{"compound": "CaF2-type cobalt disilicide", "method": "PET-OMat-S (machine-learned potential)", "volume of the unit cell [Å³]": 153.7, "number of atoms in the cell": 12}
{"compound": "YCoO3", "space_group": "R-3c", "method": "DFT-PBEsol", "unit cell volume (hexagonal axes) [Å³]": 299.4, "number of atoms in the cell": 30, "volume per atom [Å³]": 9.979}
{"compound": "BeZn2STe2", "space_group": "P63mc", "method": "DFT (LDA)", "volume of the conventional unit cell (Z = 2) [Å³]": 268.8}
{"compound": "PtCoSn", "space_group": "C2/m", "method": "MACE-MPA-0 (machine-learned potential)", "unit cell volume (12 atoms) [Å³]": 188.2}